Simulation summary

| Compound | Symmetry | Theory | Average Drude plasma frequency [eV] |
|---|---|---|---|
| hexagonal AcAl$_3$ | P6$_3$/mmc, no. 194 | r²SCAN, from the Fermi surface | 3.52 |
| SrPtZn4 | P-6m2 | r²SCAN, from the Fermi surface | 5.58 |